Crystal, Space group, System, Method, Remark, Result, measured
cubic GeTe(100)/cubic SrO(100) interface, -, -, r2SCAN+rVV10, -, work of separation W_sep 0.66 J/m^2; closest atomic contact across the interface 1.86 angstrom; dipole-induced potential shift at the interface 2.00 eV, -
trigonal Ti19Ge2S36, "P-3m1, no. 164", -, r²SCAN, the magnetic order is undecided, largest atom-resolved magnetic moment 0.18 Bohr magnetons; saturation magnetisation μ_0M_s 0.01 T; absolute spin polarisation at the Fermi level 2 %, -
Cu2ZnSnSe4, I-42m, -, r²SCAN, -, lattice parameter a 5.692 angstrom; c 11.422 angstrom, "a = 5.681, c = 11.34 Å (stannite, 300 K)"
tetragonal RuV2B2, "P4/mbm, no. 127", -, r²SCAN, the magnetic order is undecided, magnetic moment 0.14 μB per atom, -
monoclinic Pb2SrO2Br2, "C2/m, no. 12", -, HSE, -, calculated monolayer energy gap 3.97 eV, -
MnCuSb2, P-3m1, 121Sb Mössbauer spectrum, r²SCAN, -, Sb isomer shift relative to InSb -0.56 mm/s; antimony nuclear quadrupole coupling e²Qq -4.27 mm/s; main component Vzz of the EFG tensor at Sb 9.74 ×10²¹ V/m²; antimony electric field gradient (EFG) asymmetry parameter 0.00, -
Cs2CdZn2S4, C2/m, -, r2SCAN+rVV10, -, average electron effective mass 0.28 m0, -
cubic CaH2, "Fm-3m, no. 225", -, RPA@r2SCAN, -, formation enthalpy -0.62 eV/atom, CaH2 (Pnma): formation enthalpy = -186.2 kJ/mol (298 K)
triclinic TlK2AsF6, "P1, no. 1", -, r²SCAN, -, calculated band-gap energy 4.46 eV, -
triclinic C6H8N3S5Re, "P-1, no. 2", -, rVV10, -, formation enthalpy -0.19 eV/atom, -
SrPd2Ga3, P6/mmm, -, vdW-DF3-opt1, -, volume per atom 18.4 A^3/atom, -
ReO3-type HfCaF6, -, -, r²SCAN, -, E_hull 26 meV/atom; cohesive energy of the solid 5.85 eV/atom; density 3.59 g/cm3; heat of formation with spin-orbit effects included -4.136 eV/atom, -